La5Si2Sb [#140]
functional: DFT-r2SCAN
5d-projected electron count per La site in the occupied bands: 2.2
centre of gravity of the occupied La 5d states with respect to the Fermi energy: -1.56 eV
4f-projected electron count per La site in the occupied bands: 0.1
centre of gravity of the occupied La 4f states with respect to the Fermi energy: -1.36 eV
3p-projected electron count per Si site in the occupied bands: 2.8
centre of gravity of the occupied Si 3p states with respect to the Fermi energy: -2.05 eV

CoIr3Ga4 [#139]
functional: DFT-r2SCAN
4p-projected electron count per Ga site in the occupied bands: 2.2
centre of gravity of the occupied Ga 4p states with respect to the Fermi energy: -5.25 eV

Sc6RuTe2 [P-62m]
functional: DFT-r2SCAN
3d-projected electron count per Sc site in the occupied bands: 1.9
centre of gravity of the occupied Sc 3d states with respect to the Fermi energy: -1.63 eV
4d-projected electron count per Ru site in the occupied bands: 7.5
centre of gravity of the occupied Ru 4d states with respect to the Fermi energy: -2.48 eV
5s-projected electron count per Te site in the occupied bands: 1.7
centre of gravity of the occupied Te 5s states with respect to the Fermi energy: -12.82 eV

Pd6Au2Sb [#12]
functional: DFT-r2SCAN
5p-projected electron count per Sb site in the occupied bands: 3.1
centre of gravity of the occupied Sb 5p states with respect to the Fermi energy: -4.87 eV

Ti3Sn5S12 [#6]
functional: r2SCAN+rVV10
3d-projected electron count per Ti site in the occupied bands: 2.5
Ti 3d-band center vs. VBM (occupied states): -3.19 eV
5s-projected electron count per Sn site in the occupied bands: 1.7
Sn 5s-band center vs. VBM (occupied states): -5.77 eV
5p-projected electron count per Sn site in the occupied bands: 1.8
3p-projected electron count per S site in the occupied bands: 4.6

NiRh2B2 [#15]
functional: DFT-r2SCAN
3d-projected electron count per Ni site in the occupied bands: 8.8
centre of gravity of the occupied Ni 3d states with respect to the Fermi energy: -2.41 eV
4d-projected electron count per Rh site in the occupied bands: 8.2
centre of gravity of the occupied Rh 4d states with respect to the Fermi energy: -3.04 eV
2p-projected electron count per B site in the occupied bands: 2.5
centre of gravity of the occupied B 2p states with respect to the Fermi energy: -5.14 eV

Sc2Sn3Bi [#141]
functional: DFT-r2SCAN
3d-projected electron count per Sc site in the occupied bands: 1.9
centre of gravity of the occupied Sc 3d states with respect to the Fermi energy: -1.67 eV
5s-projected electron count per Sn site in the occupied bands: 1.5
centre of gravity of the occupied Sn 5s states with respect to the Fermi energy: -7.23 eV
5p-projected electron count per Sn site in the occupied bands: 2.8
centre of gravity of the occupied Sn 5p states with respect to the Fermi energy: -2.88 eV

Ca4Cu2Ag5 [#10]
functional: DFT-r2SCAN
3d-projected electron count per Cu site in the occupied bands: 9.9
centre of gravity of the occupied Cu 3d states with respect to the Fermi energy: -2.99 eV
4d-projected electron count per Ag site in the occupied bands: 9.9
centre of gravity of the occupied Ag 4d states with respect to the Fermi energy: -5.15 eV

C17H15BrN2O3 [#2]
functional: r2SCAN+rVV10
2p-projected electron count per N site in the occupied bands: 3.2
N 2p-band center vs. VBM (occupied states): -5.41 eV
4p-projected electron count per Br site in the occupied bands: 5.0
Br 4p-band center vs. VBM (occupied states): -2.54 eV

Mn4SnTe8 [#166]
functional: r2SCAN+rVV10
3d-projected electron count per Mn site in the occupied bands: 5.5
centre of gravity of the occupied Mn 3d states with respect to the Fermi energy: -3.49 eV
5s-projected electron count per Sn site in the occupied bands: 1.7
centre of gravity of the occupied Sn 5s states with respect to the Fermi energy: -6.52 eV
5p-projected electron count per Sn site in the occupied bands: 2.0
5s-projected electron count per Te site in the occupied bands: 1.9

NiPtAu [#107]
functional: DFT-r2SCAN
3d-projected electron count per Ni site in the occupied bands: 8.7
centre of gravity of the occupied Ni 3d states with respect to the Fermi energy: -2.03 eV
5d-projected electron count per Pt site in the occupied bands: 9.1
centre of gravity of the occupied Pt 5d states with respect to the Fermi energy: -3.28 eV
5d-projected electron count per Au site in the occupied bands: 9.7
centre of gravity of the occupied Au 5d states with respect to the Fermi energy: -4.62 eV

Y2NiAlSi [#44]
functional: DFT-r2SCAN
3p-projected electron count per Si site in the occupied bands: 3.1
centre of gravity of the occupied Si 3p states with respect to the Fermi energy: -2.98 eV

Sc3Co2Si7 [#65]
functional: DFT-r2SCAN
3d-projected electron count per Sc site in the occupied bands: 2.1
centre of gravity of the occupied Sc 3d states with respect to the Fermi energy: -2.54 eV
3d-projected electron count per Co site in the occupied bands: 8.1
centre of gravity of the occupied Co 3d states with respect to the Fermi energy: -2.53 eV
3p-projected electron count per Si site in the occupied bands: 2.9
centre of gravity of the occupied Si 3p states with respect to the Fermi energy: -4.20 eV

KNa2ScBr6 [R3]
functional: r2SCAN+rVV10
3p-projected electron count per K site in the occupied bands: 6.0
K 3p-band center vs. VBM (occupied states): -11.65 eV
3d-projected electron count per Sc site in the occupied bands: 1.5
4p-projected electron count per Br site in the occupied bands: 5.6
Br 4p-band center vs. VBM (occupied states): -1.04 eV

Sm3InN [#221]
functional: DFT-r2SCAN
5d-projected electron count per Sm site in the occupied bands: 1.9
centre of gravity of the occupied Sm 5d states with respect to the Fermi energy: -2.07 eV
5s-projected electron count per In site in the occupied bands: 1.2
centre of gravity of the occupied In 5s states with respect to the Fermi energy: -5.63 eV
5p-projected electron count per In site in the occupied bands: 2.5
centre of gravity of the occupied In 5p states with respect to the Fermi energy: -1.55 eV

Ba2NbO3N [#63]
functional: DFT-r2SCAN
5p-projected electron count per Ba site in the occupied bands: 5.9
Ba 5p-band center vs. VBM (occupied states): -11.73 eV
4d-projected electron count per Nb site in the occupied bands: 2.7
Nb 4d-band center vs. VBM (occupied states): -3.70 eV
2p-projected electron count per O site in the occupied bands: 5.2
O 2p-band center vs. VBM (occupied states): -2.63 eV